At the LDA level, MgLaZnIn2 [#119] shows a mean density of states in a window of roughly ±0.4 eV centred on EF of 0.348 states/eV per atom. At the r2SCAN + SOC level, V2RhPd [#123] shows a MAE per unit volume of 0.34 MJ/m³ and a magnetocrystalline anisotropy (MCA) of 0.058 meV per magnetic atom. At the MACE-MPA-0+D3(BJ) (machine-learned potential) level, ScInNb2S8 [P2] shows a modulus of rigidity (Hill average) of 32.81 GPa, a VRH-averaged elastic modulus E of 85.38 GPa, a highest phonon frequency at q = 0 for the cell used in the calculation of 368.9 cm-1, a ν_VRH of 0.301, a speed of sound (longitudinal, polycrystalline) of 5.306 km s⁻¹ and a S-wave velocity of the polycrystalline material of 2.831 km s⁻¹. According to PBEsol+D3(BJ)+U, ordered Hg0.25Zn0.75S [#31] has a computed largest energy gap near the Fermi level of 1.520 eV and a computed gap between the highest occupied and lowest unoccupied levels of 1.520 eV. According to r2SCAN, 27H-SiC [P3m1] has a strongest infrared line wavenumber of 800 cm-1, an intensity of the strongest IR band of 1564 km/mol, a total integrated IR intensity of 2587 km/mol and a highest LO frequency of the IR-active modes of 978 cm-1. When SiC (3C, F-43m) is measured, the zone-centre LO phonon is 971 cm⁻¹ (single crystal, 298 K, Raman). According to r2SCAN + SOC, ordered Sb2Se1.5S1.5 [#11] (remark: The undoped crystal's own electrons and holes change the coefficient by 10 μV/K or more up to 10¹⁸ per cm³ at 900 K, and the second set's often at heavier doping and lower temperature too. Those values hang on the gap, and on giving electrons and holes the same relaxation time. r2SCAN usually makes a gap too narrow. HSE06 gives these bands a gap of 1.47 eV) has a σ/τ (undoped, 600 K) of 0.00014 ×10¹⁸ per Ω m s and a σ/τ (undoped, 900 K) of 0.0097 ×10¹⁸ per Ω m s. According to r2SCAN, DyNi2B2C [#139] has a magnitude of CQ(B) of 1.21 MHz, a max. NQR freq. (B) of 0.607 MHz, a carbon electric field gradient (Vzz) of -1.70 ×10²¹ V/m² and an asymmetry parameter η of the C EFG tensor of 0.00. At the HSE06 level, Zr2AlC [#194] (constrained to the Nb2AlC lattice) (remark: without LO-TO splitting) shows an ω_max(Γ) of 690 cm-1. According to HSE06, Rb2CrPu3O12 [C2/m] has a computed band gap Eg of 1.93 eV. According to r2SCAN with HSE06 band edges, a platinum interstitial in Li2PtH6 [#225] (remark: further charges may be stable) has a number of unpaired electrons in the -2 charge state of 0.00. At the r2SCAN+rVV10 with HSE06 band edges level, a strontium dopant on a silver site in AgCuGa2Te2Se2 [#5] (in the growth regime where the defect forms most readily) shows a defect formation energy at the valence band maximum (q = +1) of 1.21 eV, a defect formation energy at the valence band maximum (q = 0) of 2.39 eV and a defect formation energy at the valence band maximum (q = -1) of 3.73 eV. At the r2SCAN level, Pt2ZnIn [P4/mmm] shows an electron occupation of the 5p subshell per indium atom of 2.3 and an occupied In 5p band center relative to the Fermi level of -4.94 eV. According to r2SCAN, AuInAl [#129] has an enthalpy of formation of -0.38 eV per atom. At the r2SCAN level, IrPt2Cu [#166] shows an ε″ (interband, 0.5 eV) of 200, an ε″ (interband, 0.75 eV) of 125, an ε″ (interband, 1 eV) of 75, an ε″ (interband, 1.25 eV) of 42, an ε″ (interband, 1.5 eV) of 28 and an ε″ (interband, 2 eV) of 21. According to r2SCAN, CoGa3 [#136] (remark: without LO-TO splitting) has an ω_max(Γ) of 327 cm-1. At the r2SCAN+rVV10 level, C5H9N2O8Tm [#20] (remark: 4f levels left out) shows a computed direct band gap of 5.08 eV.